PtFeHf2Sb2 [No. 122], T/K = 300; r²SCAN; lattice thermal conductivity within one 100 nm grain (a): 5.7 W/(m K); lattice thermal conductivity within one 100 nm grain (b): 5.7 W/(m K); lattice thermal conductivity within one 100 nm grain (c): 5.0 W/(m K)
ScGeMoO6 [No. 102], T/K = 600; r²SCAN+U; lattice thermal conductivity within one 100 nm grain (a): 4.6 W/(m K); lattice thermal conductivity within one 100 nm grain (b): 4.6 W/(m K); lattice thermal conductivity within one 100 nm grain (c): 4.5 W/(m K)